Calculated properties

monoclinic Tl4PaSe4 [C2/m] | r2SCAN+rVV10 | energy above the convex hull 0.0 meV per atom | cohesive energy 3.89 eV/atom | calculated density 8.22 g/cm^3 | ΔE_f with SOC -0.830 eV/atom
wolframite-type FeVO4 [P2/c] | r2SCAN+U | energy above the convex hull 31 meV per atom | calculated density 4.76 g/cm^3 [experiment: FeVO4 (P-1): density = 3.6 g/cm³]
tetragonal CeYAsO2 [I4mm] | r2SCAN | energy above the convex hull 55 meV per atom | cohesive energy 6.31 eV/atom | calculated density 6.26 g/cm^3
monoclinic Rb3Ni2PaO6 [C2/m] | r2SCAN+U | energy above the convex hull 130 meV per atom | calculated density 6.52 g/cm^3 | ΔE_f with SOC -2.090 eV/atom
monoclinic C4H11N2O6P [P21] | r2SCAN+rVV10 | energy above the convex hull 155 meV per atom | cohesive energy 4.42 eV/atom | calculated density 1.63 g/cm^3
orthorhombic arsenic monosulfide (AsS) [P212121] | r2SCAN+rVV10 | energy above the convex hull 122 meV per atom | cohesive energy 3.11 eV/atom | calculated density 3.21 g/cm^3 [experiment: AsS (α, P21/c): density = 3.5 g/cm³ (298 K)]
monoclinic TlCdFeCl5 [C2/c] | r2SCAN+U+rVV10 | energy above the convex hull 59 meV per atom | calculated density 4.22 g/cm^3 | ΔE_f with SOC -1.193 eV/atom
rhombohedral Ca2BiIrO6 [R-3] | r2SCAN | energy above the convex hull 100 meV per atom | cohesive energy 4.95 eV/atom | calculated density 7.09 g/cm^3 | ΔE_f with SOC -1.859 eV/atom
monoclinic CaLaPuN3 [P21/m] | r2SCAN | energy above the convex hull 26 meV per atom | cohesive energy 5.39 eV/atom | calculated density 7.87 g/cm^3 | ΔE_f with SOC -1.453 eV/atom
GeOF2 [P21] | r2SCAN+rVV10 | energy above the convex hull 57 meV per atom | cohesive energy 4.44 eV/atom | calculated density 3.93 g/cm^3
Sr3SnH2 [Cmcm] | r2SCAN+rVV10 | energy above the convex hull 3 meV per atom | cohesive energy 3.05 eV/atom | calculated density 3.98 g/cm^3 | ΔE_f with SOC -0.726 eV/atom
monoclinic LuBiCl6 [C2] | r2SCAN+rVV10 | energy above the convex hull 13 meV per atom | cohesive energy 3.79 eV/atom | calculated density 4.18 g/cm^3 | ΔE_f with SOC -1.855 eV/atom
monoclinic Rb6I2Br3 [C2/m] | r2SCAN+rVV10 | energy above the convex hull 37 meV per atom | cohesive energy 2.79 eV/atom | calculated density 3.18 g/cm^3 | ΔE_f with SOC -1.661 eV/atom
monoclinic CuAuBr2Cl2 [C2/c] | r2SCAN+rVV10 | energy above the convex hull 68 meV per atom | cohesive energy 2.67 eV/atom | calculated density 5.18 g/cm^3 | ΔE_f with SOC -0.414 eV/atom
monoclinic HoTmO2(OH)2 [Pm] | r2SCAN (remark: 4f levels left out) | energy above the convex hull 1 meV per atom | calculated density 7.85 g/cm^3
monoclinic BaHgF4 [C2/c] | r2SCAN | energy above the convex hull 26 meV per atom | cohesive energy 3.88 eV/atom | calculated density 6.36 g/cm^3 | ΔE_f with SOC -2.870 eV/atom
cubic TaOsSb [F-43m] | r2SCAN | energy above the convex hull 0.0 meV per atom | cohesive energy 6.55 eV/atom | calculated density 13.78 g/cm^3 | ΔE_f with SOC -0.338 eV/atom
rhombohedral CsLuS2 [R-3m] | r2SCAN+rVV10 | energy above the convex hull 0.0 meV per atom | cohesive energy 5.00 eV/atom | calculated density 5.66 g/cm^3
BaSrHgSn [F-43m] | r2SCAN | energy above the convex hull 6 meV per atom | cohesive energy 2.63 eV/atom | calculated density 6.42 g/cm^3 | ΔE_f with SOC -0.751 eV/atom
rhombohedral Li4Re3O8 [R-3m] | r2SCAN | energy above the convex hull 33 meV per atom | cohesive energy 5.33 eV/atom | calculated density 7.93 g/cm^3 | ΔE_f with SOC -1.867 eV/atom
Y4TeSe5 [C2/m] | r2SCAN+rVV10 | energy above the convex hull 97 meV per atom | cohesive energy 5.35 eV/atom | calculated density 4.88 g/cm^3 | ΔE_f with SOC -2.008 eV/atom
tetragonal Zn4MnTe5 [I-4] | r2SCAN+rVV10 | energy above the convex hull 13 meV per atom | cohesive energy 2.80 eV/atom | calculated density 5.52 g/cm^3 | ΔE_f with SOC -0.519 eV/atom
Mg3GeTe4 [I-42m] | r2SCAN+rVV10 | energy above the convex hull 115 meV per atom | cohesive energy 3.11 eV/atom | calculated density 3.96 g/cm^3 | ΔE_f with SOC -0.666 eV/atom
C18H8Cl2F3N5O2 [P-1] | r2SCAN+rVV10 | energy above the convex hull 402 meV per atom | cohesive energy 5.20 eV/atom | calculated density 1.70 g/cm^3
rhombohedral Sr2AuO2F [R-3m] | r2SCAN | energy above the convex hull 84 meV per atom | cohesive energy 4.82 eV/atom | calculated density 6.14 g/cm^3 | ΔE_f with SOC -2.551 eV/atom
monoclinic Cs2Li2HfS4 [C2/m] | r2SCAN | energy above the convex hull 34 meV per atom | cohesive energy 4.17 eV/atom | calculated density 4.47 g/cm^3 | ΔE_f with SOC -1.649 eV/atom
Rb2HgPb [Cmcm] | r2SCAN | energy above the convex hull 6 meV per atom | cohesive energy 1.50 eV/atom | calculated density 5.59 g/cm^3 | ΔE_f with SOC -0.336 eV/atom
monoclinic C8H12Br4CuN6 [P21/c] | r2SCAN+rVV10 | energy above the convex hull 168 meV per atom | cohesive energy 4.35 eV/atom | calculated density 2.68 g/cm^3
monoclinic HgV2Cl4 [C2/m] | r2SCAN+U+rVV10 | energy above the convex hull 82 meV per atom | calculated density 3.75 g/cm^3 | ΔE_f with SOC -1.295 eV/atom
triclinic strontium orthotellurate (Sr3TeO6) [P-1] | r2SCAN | energy above the convex hull 0.0 meV per atom | cohesive energy 5.03 eV/atom | calculated density 5.59 g/cm^3 | ΔE_f with SOC -2.551 eV/atom
cubic Cd3ZnSe4 [P-43m] | r2SCAN+rVV10 | energy above the convex hull 9 meV per atom | cohesive energy 2.80 eV/atom | calculated density 5.57 g/cm^3
monoclinic FeAuO3 [C2/m] | r2SCAN+U | energy above the convex hull 118 meV per atom | calculated density 8.03 g/cm^3 | ΔE_f with SOC -0.880 eV/atom